Calculated properties

The (110) surface of sulvanite-type Cu3TaS4 in P-43m (ending in half a plane of Cu2S2 over CuTaS2) was studied in r2SCAN meta-GGA, where its γ_surf equals 0.65 J/m^2.
a hydrogen chloride(110) slab in #36 was studied in r²SCAN+rVV10, where its γ_surf equals 0.10 J/m^2.
a Sn5S6(10-1) slab in #12 (Sn5S6 termination above Sn5S6) was studied in r²SCAN+rVV10, where its γ_surf equals 0.36 J/m^2.
Within r2SCAN meta-GGA, an elpasolite Cs2KCrF6(210) slab is found to have a γ_surf of 0.47 J/m^2.
The (010) surface of Ca2PO3N in Pnma was studied in r²SCAN+rVV10, where its γ_surf equals 1.16 J/m^2.
Within r2SCAN meta-GGA, a MgFe6Ge6(10-11) slab in #191 (3.8 Å film) (remark: doubtful) is found to have a γ_surf of 1.28 J/m^2.
Within r2SCAN meta-GGA, a Zn2GaO2N(100) slab in #36 (ZnO termination above GaN) is found to have a γ_surf of 0.95 J/m^2.
Within DFT (PBEsol), a Po2Te3(10-11) slab in #152 is found to have a γ_surf of 0.27 J/m^2.
a Mn2NbGa(110) slab in #63 was studied in r2SCAN meta-GGA, where its γ_surf equals 1.58 J/m^2.
Within DFT (PBEsol), the (21-30) surface of ZrTc2 in P63/mmc is found to have a γ_surf of 2.78 J/m^2.
Within PET-OMat-S (machine-learned potential), a VMo2C2(11-20) slab in #166 (7.4 Å film) is found to have a γ_surf of 2.79 J/m^2.
Within r2SCAN meta-GGA, a Rb2CuAuCl2Br4(100) slab in #139 (3.7 Å film) is found to have a γ_surf of 0.18 J/m^2.
Within r²SCAN+rVV10, a LaY3Rh3PtSbTe3(11-21) slab in #186 is found to have a γ_surf of 1.23 J/m^2.
a TiPt5(100) slab in #65 (9.7 Å film) was studied in r²SCAN+SOC, where its γ_surf equals 2.32 J/m^2.
Within r2SCAN meta-GGA, a TaW2GeSi5(105) slab in #107 is found to have a γ_surf of 2.17 J/m^2.
a Zr2TiMoSi2(110) slab in #115 was studied in r2SCAN meta-GGA, where its γ_surf equals 2.34 J/m^2.